First-principles data

r2SCAN+U run on Fe₃La₄O₁₂ (space group C2) finished: volume of the unit cell (38 atoms) = 524.8 Å³, volume per atom = 13.81 Å³
DFT-PBEsol run on rhombohedral germanium telluride finished: unit cell volume (hexagonal axes, 6 atoms) = 157.2 Å³, volume per atom = 26.21 Å³